Calculated properties

Crystal, Symmetry, Theory, Result
Li2SiTe3, "Cc, No. 9", SevenNet-l3i5 (machine-learned potential), arithmetic mean of the Voigt and Reuss shear moduli 8.38 GPa; Hill-averaged Young's modulus 22.16 GPa; Hill-averaged Poisson ratio 0.322; polycrystalline longitudinal elastic wave velocity vl 2.833 km/s; transverse sound velocity vt of the polycrystalline aggregate 1.452 km/s; Debye temperature (elastic) 156.6 K
GePb2C2Sn, "P3m1, No. 156", PET-OMat-S (machine-learned potential), arithmetic mean of the Voigt and Reuss shear moduli 14.06 GPa; Hill-averaged Young's modulus 38.91 GPa; single-crystal elastic constant C11 118.6 GPa; single-crystal elastic constant C12 43.76 GPa; single-crystal elastic constant C13 31.49 GPa; single-crystal elastic constant C33 71.64 GPa
NiCu2SiSe4, "Fmm2, No. 42", SevenNet-0 (machine-learned potential), arithmetic mean of the Voigt and Reuss shear moduli 17.64 GPa; Hill-averaged Young's modulus 48.22 GPa; highest Gamma-point phonon wavenumber of the calculated cell 347.9 cm⁻¹; Hill-averaged Poisson ratio 0.367; polycrystalline longitudinal elastic wave velocity vl 3.974 km/s; transverse sound velocity vt of the polycrystalline aggregate 1.822 km/s
Ca6SiGeO2, "Fm-3m, No. 225", BEEF-vdW, arithmetic mean of the Voigt and Reuss shear moduli 48.89 GPa; Hill-averaged Young's modulus 113.6 GPa; highest Gamma-point phonon wavenumber of the calculated cell 374.7 cm⁻¹; Hill-averaged Poisson ratio 0.162; polycrystalline longitudinal elastic wave velocity vl 6.470 km/s; transverse sound velocity vt of the polycrystalline aggregate 4.110 km/s